Computed values

Cs2CdV2O6Cl2 [Cm] by r2SCAN => ion-clamped dielectric constant 3.19, ionic dielectric constant 6.46, refractive index n 1.79, refractive index anisotropy (Δn) 0.087, optical reflectivity at photon energies below Eg 0.079, optical polarizability 27.7 Å³ per formula unit
anatase (TiO2) by HSE06 => ion-clamped dielectric constant 5.29, minimum optical phonon frequency at q = 0 137 cm^-1, highest zone-centre phonon wavenumber with the longitudinal-optical (LO) correction 883 cm^-1; vs expt.: electronic permittivity = 6.25 (anatase, single crystal, from square of refractive index)